First-principles data

AgYO3 (P63cm); PET-OMat-S (machine-learned potential); cell volume V 420.9 Å³; number of atoms in the cell 30
Al8As3N5 (I-4m2); PET-OMat-S (machine-learned potential); unit-cell volume 469.1 Å³; number of formula units Z 2